Calculated properties

Ba2CaIrO6 in Fm-3m
functional: DFT (r2SCAN)
average on-site force constant of Ba: 74 N/m
average on-site force constant of Ca: 179 N/m
average on-site force constant of Ir: 750 N/m
average on-site force constant of O: 180 N/m

orthorhombic C6H8MnO4S2 in P2_12_12, orthorhombic
functional: r²SCAN+rVV10
average on-site force constant of Mn: 141 N/m
average on-site force constant of H: 223 N/m
average on-site force constant of C: 759 N/m
average on-site force constant of O: 415 N/m
average on-site force constant of S: 290 N/m

trigonal Rb2GeF6
functional: DFT (r2SCAN)
average on-site force constant of Rb: 39 N/m
average on-site force constant of Ge: 604 N/m
average on-site force constant of F: 143 N/m

tetragonal AgAl3As2Te2 in P-4m2, tetragonal
functional: r²SCAN+rVV10
average on-site force constant of Ag: 58 N/m
average on-site force constant of Al: 149 N/m
average on-site force constant of As: 164 N/m
average on-site force constant of Te: 127 N/m

rhombohedral SrLa3Mn3CrO12 in R3, rhombohedral
functional: r²SCAN+U
average on-site force constant of Sr: 111 N/m
average on-site force constant of La: 161 N/m
average on-site force constant of Mn: 363 N/m
average on-site force constant of Cr: 353 N/m
average on-site force constant of O: 157 N/m

orthorhombic NiGaAlO4 (nickel gallium aluminum oxide) in Imma, orthorhombic
functional: r²SCAN+U
average on-site force constant of Ni: 276 N/m
average on-site force constant of Ga: 337 N/m
average on-site force constant of Al: 296 N/m
average on-site force constant of O: 261 N/m

monoclinic SrYAgTe3 (strontium yttrium silver telluride) in P2_1/m, monoclinic
functional: r²SCAN+rVV10
average on-site force constant of Ag: 50 N/m
average on-site force constant of Sr: 53 N/m
average on-site force constant of Y: 99 N/m
average on-site force constant of Te: 83 N/m

trigonal Ca9Sn3N2 (calcium tin nitride) in P-3m1, trigonal
functional: DFT (r2SCAN)
average on-site force constant of Ca: 79 N/m
average on-site force constant of Sn: 54 N/m
average on-site force constant of N: 127 N/m